Simulation summary

[r2SCAN+rVV10] C21H25NO6 (P1, No. 1): E_hull = 178 meV/atom, cohesive energy (E_coh) = 4.84 eV/atom, mass per unit volume = 1.35 g/cm³
[DFT (r2SCAN)] Al1 P1 Pd6 Sr2 (R-3m, No. 166): ε″ (interband, 3 eV) = 11, ε″ (interband, 5 eV) = 4.8
[DFT (r2SCAN)] Pd2 Si2 Sr1 (I4/mmm, No. 139): reflection dip wavelength λ_dip = 420 nm, reflectivity at the dip wavelength = 29 %
[r2SCAN+D4] Bi2 Se1 (P-3m1, No. 164): V/N = 32.0 A^3/atom
[DFT (r2SCAN)] Cu1 Pt3 Sc2 Si4 (P-4m2, No. 115): Drude plasma frequency = 4.72 eV, root-mean-square Fermi velocity = 5.61 ×10⁵ m/s, ρ0λ product = 13.4 ×10⁻¹⁶ Ω m², minimum plasma energy ħω_p = 4.53 eV, largest principal plasma frequency = 4.81 eV, ρ × λ (best axis) = 13.2 ×10⁻¹⁶ Ω m²
[hybrid DFT (HSE06)] Cl5 Cs1 Pu2 (Immm, No. 71): computed direct gap Eg^dir = 1.17 eV
[DFT (PBEsol)] As1 Au2 O8 P1 Sr2 (Amm2, No. 38) (remark: without LO-TO splitting): highest phonon wavenumber at q = 0 (without LO–TO splitting) = 991 cm⁻¹
[DFT (PBEsol)] Ca3Ni8In (R3m), at 5 GPa: V/N = 13.8 A^3/atom
[DFT (r2SCAN)] Cu1 O5 Pd2 (C2/c, No. 15): C46 = -17.3 GPa
[PBEsol on HSE06 bands] ilmenite-type CaSnO3, hole transport (remark: The power factor isn't converged with the carriers' mesh of wavevectors; At their thermal speed the carriers would travel less than 0.5 nm between collisions, so transport in bands, which the calculation assumes, doesn't hold): drift mobility μa along a at T = 300 K = 2.0 cm²/Vs, drift mobility μc along c at T = 300 K = 1.2 cm²/Vs
[DFT (r2SCAN)] Co1 Ga2 Ti1 (Cmcm, No. 63): Ti-site Vzz = -3.09 ×10²¹ V/m², Ti quadrupolar asymmetry parameter ηQ = 0.01, Ti quadrupolar coupling constant CQ (absolute value) = 18.4 MHz, position of the highest-frequency peak in the titanium NQR spectrum = 3.95 MHz, Co-site Vzz = -2.20 ×10²¹ V/m², Co quadrupolar asymmetry parameter ηQ = 0.39
[DFT (r2SCAN)] Ga2 Si2 Sr1 (I4/mmm, No. 139): Drude plasma frequency = 6.43 eV, root-mean-square Fermi velocity = 10.4 ×10⁵ m/s, ρ0λ product = 13.3 ×10⁻¹⁶ Ω m², minimum plasma energy ħω_p = 2.46 eV, largest principal plasma frequency = 7.68 eV, ρ × λ (best axis) = 9.53 ×10⁻¹⁶ Ω m²
[PBEsol+DMFT] Al4 Ge1 Ni5 (P4/mmm, No. 123): maximum long-time d-shell magnetic moment in the paramagnetic phase = 0.051 μ_B, largest instantaneous d-shell magnetic moment = 0.954 μ_B, m*/m_band = 1.156
[r2SCAN+rVV10] GeSe(100) covered by PtGe(011): minimum interfacial distance = 2.53 Å, interface dipole Δ = 0.484 eV
[r2SCAN with HSE06 band edges] scheelite-type KTcO4, point defect H_i, growth conditions most conducive to defect formation: formation energy in the +1 charge state with the Fermi level at the valence band maximum = -2.09 eV, formation energy in the 0 charge state with the Fermi level at the valence band maximum = 1.15 eV
[hybrid DFT (HSE06)] In2 Pb1 Rb2 Sn1 (P4mm, No. 99), under +5.4% shear between [001] and [110]: energy difference ΔE with respect to the unstrained lattice = 2.372 meV/atom, shear component of the stress tensor = 0.393 GPa